With r²SCAN+U, we obtain for Y2MnMoO6 (P21/c) a magnetic moment of 3.0 μB/formula unit. Calculations on ZrMoMn<sub>4</sub> intermetallic (#216) with r2SCAN yield a magnetic moment of 0.00 μB/formula unit.